Computed values

Fe2CoPt (Amm2) by MACE-MPA-0 (machine-learned potential) => unit cell volume 309.7 Å³, number of atoms in the cell 24
monoclinic Cd4S2SeTe (C2/m, no. 12) by LDA => volume of the conventional unit cell 349.7 Å³, number of formula units Z 2, volume per atom 21.86 Å³
NiAs-type BaO by SG4 => unit-cell volume (Z = 2) 79.43 Å³, volume per atom 19.86 Å³
BiVC2 (R3m) by PBE+D3(BJ) => unit-cell volume (hexagonal axes) 197.8 Å³, number of atoms in the cell 12
orthorhombic Ba2CdP2 (Cmc2_1, no. 36) by HSE06 => cell volume 612.4 Å³, number of atoms in the cell 20, volume per atom 30.62 Å³
tetragonal Ir10Cu4Au16Be10Al5 (I4/m, no. 87) by r²SCAN => conventional cell volume 1226 Å³, number of atoms in the cell 90, volume per atom 13.62 Å³
orthorhombic CdHg3STe3 (Pmm2, no. 25) by r²SCAN => cell volume (8 atoms) 262.5 Å³
monoclinic Cs3CeF7 (Cm, no. 8) by r²SCAN => conventional cell volume (Z = 2) 534.6 Å³, volume per atom 24.30 Å³